Computed values

Task: estimate the r2SCAN+rVV10 result for RbBiCdSe3 (P21/m).
Answer: nearest neighbours (Cd–Se) 2.63 Å, nearest neighbours (Bi–Se) 2.74 Å and nearest neighbours (Rb–Se) 3.45 Å

Task: estimate the r²SCAN result for cubic Na$_{6}$Au$_{7}$Cd$_{16}$ (Fm$\bar{3}$m).
Answer: mean Bader charge (Na) 0.80 e, mean Bader charge (Au) -0.98 e and mean Bader charge (Cd) 0.13 e

Task: estimate the r²SCAN result for monoclinic Ag$_{5}$S$_{2}$F$_{2}$ (C2/m).
Answer: colour CIELAB (L*) 48, colour CIELAB (a*) -2, colour CIELAB (b*) -11 and colour CIELAB (C*) 11

Q: What does rev-vdW-DF2 give for rhombohedral Ge$_{3}$Sc$_{2}$Se$_{3}$Te$_{3}$ (R3m) (+3.6% equibiaxial strain in (0001), other strain components zero)?
A: The density of states within about 0.4 eV of the Fermi level is 0.290 states/eV per atom, the energy relative to the unstrained cell is 20.54 meV/atom and the mean in-plane stress, positive in tension is 3.275 GPa.

Q: What does r2SCAN+rVV10 give for CuC5O2N2H3Br (Pmc21)?
A: The plasma frequency is 1.45 eV, the rms Fermi velocity is 2.91 ×10⁵ m/s, the resistivity times mean free path is 68.6 ×10⁻¹⁶ Ω m², the lowest plasma frequency is 0.09 eV, the highest plasma frequency is 1.90 eV and the resistivity times mean free path along best axis is 41.3 ×10⁻¹⁶ Ω m².

Task: estimate the r²SCAN result for orthorhombic Ta$_{6}$Mo$_{5}$Co (Immm).
Answer: plasma frequency 4.45 eV, rms Fermi velocity 4.80 ×10⁵ m/s, resistivity times mean free path 13.1 ×10⁻¹⁶ Ω m², lowest plasma frequency 3.92 eV, highest plasma frequency 4.97 eV and resistivity times mean free path along best axis 10.8 ×10⁻¹⁶ Ω m²

Task: estimate the r²SCAN result for hexagonal Mo$_{2}$Co$_{3}$Ir$_{3}$ (P$\bar{6}$m2).
Answer: mean Bader charge (Mo) 0.99 e, mean Bader charge (Co) 0.07 e and mean Bader charge (Ir) -0.73 e

Task: estimate the r2SCAN+rVV10 result for monoclinic Ag$_{3}$SeAt (P2$_{1}$).
Answer: electrons per atom (filled shells, Ag 4d) 9.9, band centre from the valence band top (filled shells, Ag 4d) -3.93 eV, electrons per atom (filled shells, Se 4p) 4.8, band centre from the valence band top (filled shells, Se 4p) -3.04 eV, electrons per atom (filled shells, At 6p) 5.4 and band centre from the valence band top (filled shells, At 6p) -2.75 eV

Q: What does r2SCAN+rVV10 give for rhombohedral Cs$_{8}$In$_{11}$I (R$\bar{3}$c)?
A: The energy of formation is -0.4 eV/atom.

Q: What does r2SCAN with spin–orbit coupling give for free holes in hexagonal W$_{3}$MoS$_{8}$ (P$\bar{6}$m2) (remark: The undoped crystal's own electrons and holes change the coefficient by 10 μV/K or more up to 10¹⁸ per cm³ at 900 K, and the second set's often at heavier doping and lower temperature too. Those values hang on the gap, and on giving electrons and holes the same relaxation time. r2SCAN usually makes a gap too narrow)?
A: The Seebeck coefficient at 600 K (doping 1e+18 per cm³) is 532 μV/K, the Seebeck coefficient at 600 K (doping 1e+19 per cm³) is 336 μV/K, the Seebeck coefficient at 600 K (doping 1e+20 per cm³) is 156 μV/K and the Seebeck coefficient at 600 K (doping 1e+21 per cm³) is 67 μV/K.

Q: What does r²SCAN give for hexagonal Sc$_{2}$MnNi$_{3}$ (P6$_{3}$/mmc)?
A: The log moment slope with log volume is 0.90 and the hydrostatic bulk modulus is 129 GPa.

Task: estimate the r²SCAN result for tetragonal Fe$_{4}$Ga (I4/m).
Answer: mean interband ε2 from 800 to 2500 nm 25